According to DFT (r2SCAN), Cu₂CdSiTeS₃(11-1) surface (Cm) (top layer half a plane of Cd, then S) has a mean surface energy of 0.46 J/m² and a mean tensile surface stress averaged over directions of -0.3 N/m. According to DFT (r2SCAN), a (001)-oriented surface of magnesium cobalt silicide (MgCo₂Si) (P4/mmm) (top layer Mg, then Co and, on the other side, top layer Co, then Si) has a mean surface energy of 1.79 J/m² and a mean tensile surface stress averaged over directions of 1.7 N/m. At the DFT (r2SCAN) level, a (0001)-oriented surface of LaZnGa intermetallic (P6₃/mmc) (top layer La, then ZnGa and, on the other side, top layer ZnGa, then La) shows a mean surface energy of 1.16 J/m² and a mean tensile surface stress averaged over directions of 0.7 N/m. At the DFT (r2SCAN) level, ordered BaIn₀.₅Ga₁.₅Al₂(001) surface (P-4m2) (top layer Ga, then 2 Al and, on the other side, top layer Ba, then Al) shows a mean surface energy of 1.03 J/m² and a mean tensile surface stress averaged over directions of 0.3 N/m. At the DFT (r2SCAN) level, a (102)-oriented surface of copper mercury gallium sulfide (CuHg₂GaS₄) (I-4) (top layer S, then CuHg₂GaS₂) shows a mean surface energy of 0.39 J/m² and a mean tensile surface stress averaged over directions of 0.2 N/m. At the DFT (r2SCAN) level, Y₈SiAs₄S₃(10-11) surface (R-3m) (top layer half a plane of Y, then SiAs₂S and, on the other side, top layer half a plane of Y, then As₂S₂) shows a mean surface energy of 1.69 J/m² and a mean tensile surface stress averaged over directions of -0.4 N/m. According to DFT (r2SCAN), a (111)-oriented surface of Sr₁₁In₃Al₄ intermetallic (Fm-3m) (top layer Sr, then Al and, on the other side, top layer Al, then 3 Sr) has a mean surface energy of 0.48 J/m² and a mean tensile surface stress averaged over directions of 0.6 N/m. At the DFT (r2SCAN) level, a (210)-oriented surface of scandium iron rhodium boride (Sc₂FeRh₅B₂) (P4/mbm) (top layer Sc, then 2 Rh (out of FeRh₃) and Sc and, on the other side, top layer Sc, then FeRh (out of FeRh₃) and Sc) shows a mean surface energy of 2.41 J/m² and a mean tensile surface stress averaged over directions of 2.1 N/m. At the r2SCAN+rVV10 level, a (100)-oriented surface of yttrium manganese selenide (Y₂MnSe₄) (Fd-3m) (top layer half a plane of Mn, then Y₂Se₄) shows a mean surface energy of 0.64 J/m², a filled surface states above valence top of 0.31 eV and a mean tensile surface stress averaged over directions of 0.6 N/m. According to DFT (r2SCAN), τ1-Fe₃Al₃Si₂(010) surface (top layer Fe₂Si, then Si and, on the other side, top layer 2 Al, then Fe) has a mean surface energy of 1.78 J/m² and a mean tensile surface stress averaged over directions of 0.6 N/m. According to DFT (r2SCAN), a (10-11)-oriented surface of zirconium zinc antimonide (Zr₅ZnSb₃) (P6₃/mcm) (top layer Zn, then Zr and, on the other side, top layer Zr, then Sb) has a mean surface energy of 1.59 J/m² and a mean tensile surface stress averaged over directions of 1.7 N/m. At the DFT (r2SCAN) level, MnAsS(001) surface (Pmn2₁) (top layer As, then Mn and, on the other side, top layer S, then Mn) shows a mean surface energy of 0.58 J/m² and a mean tensile surface stress averaged over directions of 1.5 N/m. At the DFT (r2SCAN) level, a (0001)-oriented surface of manganese aluminum carbide (Mn₂AlC) (P6₃/mmc) (top layer Mn, then C and, on the other side, top layer Al, then Mn) shows a mean surface energy of 2.03 J/m² and a mean tensile surface stress averaged over directions of 0.6 N/m. At the r2SCAN+rVV10 level, a (102)-oriented surface of copper mercury gallium telluride (CuHg₂GaTe₄) (I-4) (top layer half a plane of Te, then CuHg₂GaTe₃) shows a mean surface energy of 0.44 J/m² and a mean tensile surface stress averaged over directions of 0.3 N/m. According to DFT (r2SCAN), the (110) surface of Y2VO4(PO4) (I-4m2) (ending in 2 O over YP and, on the other side, ending in 2 O over YV) has a mean surface energy of 0.95 J/m², a filled surface states above valence top of 0.50 eV and a mean tensile surface stress averaged over directions of 1.8 N/m. According to DFT (r2SCAN), Sr₂Cu₂CoO₂Se₂(101) surface (I4/mmm) (top layer half a plane of Sr, then O and, on the other side, top layer half a plane of Sr, then Cu) has a mean surface energy of 0.86 J/m², a filled surface states above valence top of 0.35 eV, an empty surface states below conduction bottom of 0.15 eV and a mean tensile surface stress averaged over directions of 0.5 N/m.